{"compound": "hexagonal CrC2", "space_group": "P6/mmm", "method": "GGA-PBEsol", "remark": "not the ground state", "volume of the conventional unit cell [Å³]": 23.03, "number of formula units Z": 1}
{"compound": "orthorhombic Ti5Ge2Si2", "space_group": "Cmce", "method": "r²SCAN", "cell volume (Z = 4) [Å³]": 570.6}
{"compound": "monoclinic Pt3PdGeSi3", "space_group": "Pm", "method": "PET-OMat-S (machine-learned potential)", "cell volume [Å³]": 125.2, "number of formula units Z": 1, "volume per atom [Å³]": 15.65}
{"compound": "face-centered cubic Pd", "method": "GGA-PBEsol", "unit cell volume (4 atoms) [Å³]": 58.27, "volume per atom [Å³]": 14.57}